| compound | symmetry | method | remark | relative energy E_rel (reference: R3m structure) [meV/atom] |
|---|---|---|---|---|
| Nb2GaC | R-3m | HISS | doubtful: it includes the strain energy of another functional's geometry | 97.50 |